Calculated properties

- BaGdSb (space group P4/nmm): r²SCAN calculated band gap 0.00 eV
- Co2AlSn2 (space group P-3m1), +1% biaxial strain in the (10-10) plane: r²SCAN calculated band gap 0.00 eV
- Cs3K(TeO3)2 (space group P321): HSE06 calculated band gap 4.70 eV
- C7H10O5 (space group P1): HSE06 calculated band gap 6.63 eV
- Zn₅Ag (space group P4/mmm): HSE12s calculated band gap 0.00 eV
- alluaudite-like Na₃In₂(PO₄)₃: HSE06 calculated band gap 5.37 eV
- sodium yttrium sulfate (space group P2₁/m): HSE06 calculated band gap 7.40 eV
- ZrVTi₂Si₄ (space group Pmmm): PBEsol calculated band gap 0.00 eV
- Ga₂AlSbAs₂ (space group Cm): HSE06 calculated band gap 1.35 eV
- Cu₂FeGaO₄ (space group P3̄m1): HSE06 calculated band gap 1.79 eV; vs experiment: CuGa0.5Fe0.5O2 (alloy, delafossite, R-3m): optical gap = 3.4 eV (film, direct)
- YLuO₃ (space group R32), on the lattice of YScO3: DD-RSH-CAM calculated band gap 7.62 eV
- CuFeCrTe4 (space group P4122): HSE06 calculated band gap 0.00 eV